Simulation summary

PET-OMAD-S+D3(BJ) (machine-learned potential) gives NS2O (space group #2) (8 GPa) a lowest optical-branch frequency at the BZ center (negative for an imaginary mode) of 50.70 cm⁻¹.
DFT-r2SCAN gives CaAuSn (space group #44) an rms Fermi velocity of 0.55 ×10⁶ m/s, an ω_log of 9.9 meV, a λ-weighted rms phonon frequency √⟨ω²⟩ of 13 meV, a λ⟨(ħω)²⟩ of 69 meV², a phonon energy at which the cumulative electron-phonon coupling λ(ω) reaches half its total of 10 meV and an energy of the highest-frequency phonon mode of 26 meV.
DFT-r2SCAN gives K3NpZr2S6 (space group #12) a Vzz(Zr) of -1.41 ×10²¹ V/m², a Zr quadrupolar asymmetry parameter ηQ of 0.41, a magnitude of the Zr quadrupole coupling constant of 6.01 MHz and a highest nuclear quadrupole resonance frequency of zirconium of 1.75 MHz.
SevenNet-l3i5 (machine-learned potential) gives Ti4Cr (space group #87) a lowest optical-branch frequency at the BZ center (negative for an imaginary mode) of 77.47 cm⁻¹.
r2SCAN+rVV10 with HSE06 band edges predicts that the TiN (110)/ML GaS junction (remark: the sheet didn't stay whole; this method failed a lab check: a barrier's change between two contacts, against spectra) has a Schottky barrier to the conduction band of 0.979 eV and a Schottky barrier to the valence band of 2.29 eV.
DFT-r2SCAN gives ThMn2Ge2 (space group #139) a mean atoms-in-molecules (AIM) basin volume for Th of 23.4 Å3, a mean atoms-in-molecules (AIM) basin volume for Mn of 13.9 Å3 and a mean atoms-in-molecules (AIM) basin volume for Ge of 21.5 Å3.
r2SCAN+rVV10 gives RhGeTe3 (space group R-3) an E_above_hull of 26 meV atom⁻¹, an atomization energy per atom of 3.78 eV atom⁻¹, a volumetric mass density of 6.92 g/cc and a formation enthalpy with spin-orbit coupling of -0.296 eV atom⁻¹.
r2SCAN+rVV10 gives the orthorhombic Co2Si (101)/orthorhombic Cu3Sn (021) interface, lattice match 2 a work of interfacial separation of 3.14 J m-2, a shortest distance across the interface of 2.34 Å and a contact potential difference of 0.425 eV.
DFT-r2SCAN predicts that Ca2Pt3O8 (space group R-3m) has a hydrostatic pressure coefficient of the energy gap of -0.1 meV/GPa, a theoretical derivative of the band gap with respect to ln V of 0.01 eV, a theoretical dE_g^dir/d ln V of -0.41 eV and a hydrostatic bulk modulus of 130 GPa.
DFT-r2SCAN gives Ca2(BO3)Cl (space group #14) a centroid of the Ca-projected phonon DOS of 220 cm⁻¹, a centroid of the B-projected phonon DOS of 896 cm⁻¹, a centroid of the O-projected phonon DOS of 475 cm⁻¹ and a centroid of the Cl-projected phonon DOS of 155 cm⁻¹.
r2SCAN+rVV10 predicts that the (11-1) surface of Ba2Rh2Sn (space group #15) has a work function Φ of 2.54 eV.
DFT-PBEsol predicts that KGa2F7 (space group Cmmm) (on the lattice of KSc2F7) has a static relative permittivity of 28.3.
DFT-r2SCAN predicts that MoFe2Ni (space group #119) has a density of states at the Fermi energy of 0.59 per eV per atom.
DFT-r2SCAN predicts that YNi12B6 (space group #166) has a plasma frequency along the a axis of 3.2 eV and a plasma energy along the c axis of 3.6 eV.
r2SCAN+rVV10 predicts that R-3m TlSbTe2(0001) on P-3c1 Mg4Ta2O9(0001) has a work of interfacial separation of 0.54 J m-2, a shortest distance across the interface of 2.59 Å and an interfacial dipole of 1.23 eV.
r2SCAN+rVV10 with HSE06 band edges predicts that the Fe_Te defect in Bi2O2(TeO3) (space group #39) (under the most favorable growth conditions for the defect) has a formation energy at the VBM for charge state 0 of 2.45 eV, a formation energy at the VBM for charge state -1 of 3.89 eV and a formation energy at the VBM for charge state -2 of 5.97 eV.